Simulation summary

Calculations on Hf2InGa in Amm2 with PET-OMat-S (machine-learned potential) yield a K_0 of 104 GPa.